Computed values

Compound	Space group	Theory	Cell volume (4 atoms) [Å³]
GaSb	P4/nmm	rev-vdW-DF2	94.91